monoclinic Rb$_3$BiNp$_2$Se$_6$ [#12]; r2SCAN+rVV10; magnetic moment 8.00 μB per formula unit
tetragonal LaCuOTe [#129]; PBE; magnetic moment 0.00 μB per formula unit
orthorhombic NbGe$_2$ [#63]; r2SCAN; magnetic moment 0.00 μB per formula unit
rhombohedral V$_3$Mn$_4$Ga [#166]; r2SCAN; magnetic moment 4.92 μB per formula unit
monoclinic ZrNi$_3$As$_2$ [#12]; r2SCAN+rVV10; magnetic moment 0.00 μB per formula unit
monoclinic AgAu$_2$F$_8$ [#5]; r2SCAN; magnetic moment 1.00 μB per formula unit
tetragonal Co$_2$PdFe$_9$ [#123]; PBEsol (remark: another spin order may be lower); magnetic moment 26.76 μB per formula unit
trigonal AlSiTe$_3$ [#162]; r2SCAN+D4; magnetic moment 0.00 μB per formula unit